AgMnSnSe4 [Imma], at T = 300 K by DFT-r2SCAN → cubic-to-harmonic force ratio in percent at classical thermal displacements 23, percentage contribution of four-phonon processes to the scattering of heat-carrying phonons 10, percent of lattice heat conduction due to interband phonon tunneling 9